DFT results

formula  symmetry  case  theory  remark  result
PdPtS2(100) surface  Pmmm  -  r2SCAN  -  surface energy 0.82 J/m2
MnPtCuZn  F-43m  -  r2SCAN  -  colour CIELAB (L*) 80; colour CIELAB (a*) 0.00; colour CIELAB (b*) -2; colour CIELAB (C*) 2
FrYbCdTe3  Cmcm  -  r2SCAN+rVV10  -  net moment 0.00 μB/atom
orthorhombic yttrium ultraphosphate  -  -  HSE06  -  calculated least direct gap 7.69 eV; calculated band gap with spin-orbit coupling 7.69 eV
Sc0.7Lu1.3Si2O7  C2/m  statistically disordered mixed crystal  r2SCAN  -  energy of formation -3.47 eV/atom
WPd4Pt4  I4/mmm  -  r2SCAN  -  states at the Fermi level per eV per atom of its element (W 5d) 0.63; states at the Fermi level per eV per atom of its element (Pd 4d) 0.90; states at the Fermi level per eV per atom of its element (Pt 5d) 0.87
Cu3Au(111)/LiF(001) stack  -  -  r2SCAN+rVV10 with HSE06 band edges  -  electron barrier 6.59 eV
NiIrGe2  Pmc21  1 + 1 superlattice  vdW-DF  doubtful: it includes the strain energy of another functional's geometry  energy of formation -0.12 eV/atom
HfTi3Bi3  R-3  -  r2SCAN  -  plasma frequency 1.80 eV; rms Fermi velocity 2.55 ×10⁵ m/s; resistivity times mean free path 41.1 ×10⁻¹⁶ Ω m²; lowest plasma frequency 1.63 eV; highest plasma frequency 1.89 eV; resistivity times mean free path along best axis 36.1 ×10⁻¹⁶ Ω m²
Li3ReH6  Cmc2_1  -  r2SCAN  -  electrons per atom (filled shells, Re 5d) 6.5; band centre from the valence band top (filled shells, Re 5d) -2.28 eV; electrons per atom (filled shells, H 1s) 1.3; band centre from the valence band top (filled shells, H 1s) -4.79 eV
FeGa  Pm-3m  -  r2SCAN  -  net moment 1.13 μB/atom
ordered Hg0.25Cd0.75Se  P-43m  -  r2SCAN+rVV10  -  mean electron mass 0.07 m_e